Simulation summary

According to r²SCAN+rVV10, CsTlRuO4 in I-4 has an electron DOS effective mass of 12 m0, an effective density of states in the conduction band at 300 K of 9.8e+20 per cm³, an E(next same-spin CB) − E(lowest CB) of 0.02 eV, a m$_h$* of 12 m0, a m$_h$* (DOS) of 12 m0 and a 300 K effective density of valence-band states N$_V$ of 1e+21 per cm³.
At the DFT-r2SCAN level, the Mo$_2$W$_2$V$_7$ (010) surface in C2/m shows a workfunction of 4.71 eV.